DFT results

PET-OMAD-S (machine-learned potential) gives Ca4Cd (space group No. 87) a unit cell volume of 353.4 Å³ and a number of atoms in the cell of 10. HSE06 predicts that ScGe2SbSe4S (space group Cm) has a unit cell volume (18 atoms) of 457.3 Å³. PBE predicts that CdGeN2 (space group No. 160) has a unit cell volume (hexagonal axes, 12 atoms) of 168.7 Å³ and a volume per atom of 14.06 Å³. PBEsol predicts that fluorite-type PtAl2 has a unit cell volume of 205.0 Å³, a number of atoms in the cell of 12 and a volume per atom of 17.08 Å³. r2SCAN predicts that LiMgCdIn (space group F-43m) has a unit cell volume (16 atoms) of 327.4 Å³. r2SCAN gives SrCuSi (space group No. 198) a unit cell volume (12 atoms) of 265.6 Å³ and a volume per atom of 22.13 Å³. r2SCAN predicts that MnTi3Se6 (space group No. 148) has a unit cell volume (hexagonal axes, Z = 3) of 633.9 Å³ and a volume per atom of 21.13 Å³. PBEsol gives rock-salt LaSe (space group Fm-3m) a unit cell volume (8 atoms) of 218.2 Å³. PBEsol+D3(BJ) predicts that NaCl has a unit cell volume of 167.2 Å³ and a number of atoms in the cell of 8. r2SCAN+rVV10 predicts that SnGe (space group No. 216) has a unit cell volume of 227.2 Å³, a number of formula units Z of 4 and a volume per atom of 28.40 Å³. r2SCAN predicts that In3B2NAs4 (space group Imm2) has a unit cell volume (Z = 2) of 391.0 Å³. PBEsol gives Hf2GaP (space group P63/mmc) a unit cell volume of 148.5 Å³ and a number of formula units Z of 2. r2SCAN+D3 predicts that LiBe2NOF6 (space group P3121) has a unit cell volume (33 atoms) of 397.3 Å³. PBEsol gives ScBiSe3 (space group No. 11) a unit cell volume of 271.0 Å³ and a number of atoms in the cell of 10. HSE06 predicts that Na2ZnTiSSe3 (space group No. 8) has a unit cell volume of 391.6 Å³ and a number of atoms in the cell of 16. r2SCAN+D3(BJ) gives Hf3S4Se2 (space group No. 156) a unit cell volume (9 atoms) of 209.6 Å³. HSE06+D3 gives C26H8F4N4S2 (space group No. 14) a unit cell volume (Z = 2) of 1053 Å³. r2SCAN predicts that La3CSb (space group No. 194) has a unit cell volume of 275.8 Å³, a number of atoms in the cell of 10 and a volume per atom of 27.58 Å³. r2SCAN gives La5Ni4Cu2In11 (space group No. 65) a unit cell volume (44 atoms) of 980.3 Å³ and a volume per atom of 22.28 Å³. PET-OMat-S (machine-learned potential) predicts that HfAu4 (space group No. 87) has a unit cell volume of 181.3 Å³ and a number of formula units Z of 2. r2SCAN gives TlYbZnCl7 (space group No. 2) a unit cell volume of 1181 Å³ and a number of atoms in the cell of 40. MACE-MPA-0 (machine-learned potential) gives Mg3InLa2PtLi (space group Cm) a unit cell volume of 782.4 Å³ and a number of formula units Z of 4. GFN1-xTB (tight binding) predicts that ordered TiS1.5Se0.5 (space group No. 156) (remark: doubtful: it relaxed to a cell whose proportions differ from the given one's by over 8%) has a unit cell volume (6 atoms) of 105.3 Å³ and a volume per atom of 17.54 Å³. r2SCAN gives BaCaLa2In4 (space group No. 166) a unit cell volume (hexagonal axes) of 775.7 Å³, a number of formula units Z of 3 and a volume per atom of 32.32 Å³.